Calculated properties

Ba4Zr3O10 in I4/mmm by r²SCAN → rms vibrational amplitude of barium in the c direction at 298 K 0.078 angstrom, u_rms of Ba perpendicular to c at 298 K 0.089 angstrom, rms vibrational amplitude of zirconium in the c direction at 298 K 0.061 angstrom, u_rms of Zr perpendicular to c at 298 K 0.055 angstrom, rms vibrational amplitude of oxygen in the c direction at 298 K 0.101 angstrom, u_rms of O perpendicular to c at 298 K 0.107 angstrom